{"compound": "NiCoTe4", "space_group": "C2/m", "method": "r2SCAN+rVV10", "mean Bader atomic volume of nickel [Å³]": 12.6, "mean Bader atomic volume of cobalt [Å³]": 12.1, "mean Bader atomic volume of tellurium [Å³]": 27.8}
{"compound": "Al2CS", "space_group": "I-42d", "method": "PET-OMat-S (machine-learned potential)", "remark": "without LO-TO splitting", "ω_max(Γ) [cm-1]": 743}